Simulation summary

According to hybrid DFT (HSE06), N on Se's site next to P on Se's site in 2H-WSe2 [P63/mmc] has a pair binding energy (Fermi energy at the valence band edge, > 0 is attractive) of 0.22 eV and a pair binding energy (neutral pair from neutral constituents, > 0 is attractive) of 0.22 eV.

At the DFT (PBEsol) level, V_Se× in CdHg₂SeTe₂ [#8] (36-atom simulation cell) shows a theoretical widest band gap in the vicinity of the Fermi level of 0.421 eV and a theoretical HOMO-LUMO energy gap ΔEHL of 0.421 eV.

According to r2SCAN with HSE06 band edges, LaGe on Cd2SeTe(001) (remark: this method failed its lab check) has an n-SBH of -0.33 eV and a p-SBH of 1.42 eV.

At the DFT (r2SCAN) level, YAlC [#63] shows a free-carrier plasma frequency of 2.8 eV, a root mean square electron velocity on the Fermi surface of 0.63 ×10⁶ m/s, a ħω_ln of 32 meV, an α²F(ω)/ω-weighted RMS phonon energy of 44 meV, an Eliashberg function moment 2∫ω α²F(ω) dω of 350 meV² and a phonon energy at which the cumulative electron-phonon coupling λ(ω) reaches half its total of 33 meV.

At the HSE06+SOC level, hole-type charge carriers in SrCaMgSbP [#36] shows a Seebeck coefficient (1e+18 cm⁻³ doping, 300 K) of 485 μV/K, a Seebeck coefficient (1e+19 cm⁻³ doping, 300 K) of 292 μV/K, a Seebeck coefficient (1e+20 cm⁻³ doping, 300 K) of 130 μV/K and a Seebeck coefficient (1e+21 cm⁻³ doping, 300 K) of 34 μV/K.

According to DFT (r2SCAN), BaSrNb₄O₁₂ [#123] has an electron effective mass in the ab plane of 0.45 m₀ and an effective mass of electrons along the crystallographic c axis of 0.46 m₀.

According to DFT (r2SCAN), Mn₃Al [#221] has a shear elastic modulus of 59 GPa and an elastic modulus of 140 GPa.

At the DFT (r2SCAN) level, orthorhombic Ba₂In₂O₅ shows a bulk modulus divided by modulus of rigidity of 2.45, a speed of sound (longitudinal) of 5.01 km/s, a shear wave velocity of 2.58 km/s, an average acoustic velocity of 2.89 km/s, a Debye temperature θD of 334 K and a κ_min of 0.85 W m-1 K-1.

At the DFT (r2SCAN) level, Mg₅Pt₆Sn [#65] shows a PDOS(EF) of platinum 5d orbitals per eV per atom of Pt of 0.14, a PDOS(EF) of tin 5s orbitals per eV per atom of Sn of 0.064 and a PDOS(EF) of tin 5p orbitals per eV per atom of Sn of 0.39.

According to DFT (r2SCAN), BaLaAg2O4 [P4/mmm] has a magnetization M of 0.00 Bohr magnetons per atom.

According to DFT (r2SCAN), SrSbO₂Te [#63] has a principal EFG component Vzz at the Te site of -44.8 ×10²¹ V/m² and an EFG asymmetry parameter η at the Te site of 0.13.

According to DFT (r2SCAN), SrNiGa₃ [#107] has a theoretical band gap Eg of 0.00 eV.

According to DFT (r2SCAN), Ag2SiS3 [P21/c] has an electronic band gap at 300 K from the r2SCAN meta-GGA of 1.60 eV.

At the r2SCAN+rVV10 level, a HfC(100) (Fm3̄m)/W(110) (Im3̄m) stack shows an ideal work of separation of 3.60 J/m2, a minimum interfacial distance of 2.21 Å and a contact potential difference (CPD) of -0.801 eV.

According to r2SCAN+rVV10 shifted to the HSE06 gap, RbTaBr₆ [#216] has a threshold energy for direct absorption of 10 per micrometer of 3.26 eV, an α_direct at λ = 589 nm of 0.00 per μm and a maximum theoretical PV efficiency for a 0.5-micrometer-thick absorber (direct absorption only) of 5.7 %.

At the r2SCAN+SOC level, Sr₄GeS₅ [#79] shows a SOC-induced valence-band spin splitting of 0.00 meV and a conduction-band spin splitting of 0.00 meV.

According to r2SCAN shifted to the HSE06 gap, FrPtAtO₆ [#149] has a theoretical excess of the optical onset over the energy gap of 0.21 eV, a threshold energy for direct absorption of 10 per micrometer of 2.27 eV, an α_direct at λ = 589 nm of 0.00 per μm and a maximum theoretical PV efficiency for a 0.5-micrometer-thick absorber (direct absorption only) of 15.1 %.

According to r2SCAN+rVV10, GaTe [#164] has a magnetization M of 0.00 Bohr magnetons per atom.

At the HSE06+D3 level, SeS [#154] shows a theoretical band gap Eg of 2.26 eV.

At the vdW-DF3-opt2 level, Nd₄N₂Cl₃ [#164] shows a D_calc of 6.14 g/cm³, an energy above the lowest-energy combination of other phases of 18 meV per atom and a DOS at the Fermi level of 0.27 per eV per atom.

At the r2SCAN+rVV10 level, Fd-3m HfMo2(110) on Pnma GdGaO3(100) shows a minimum interfacial distance of 2.06 Å and a dipole potential step across the interface of -0.18 eV.

According to DFT (r2SCAN), BaRh₅Sb₃ [#63] has a principal EFG component Vzz at the Ba site of 2.98 ×10²¹ V/m², an EFG asymmetry parameter η at the Ba site of 0.53, a Ba quadrupolar coupling magnitude of 17.0 MHz and a highest Ba NQR frequency of 8.88 MHz.

According to r2SCAN+U, Fe₇Ti₅O₁₈ [#1] has a C24 of -3.9 GPa, a C25 of -0.1 GPa, a C26 of 20.1 GPa, a C34 of 0.5 GPa, a C35 of -1.4 GPa and a C36 of 14.6 GPa.

According to r2SCAN+D3(BJ)-ATM, Mg2Pd3Ga [P-3m1] has a DOS within ~0.2 eV of EF of 0.368 states/eV per atom.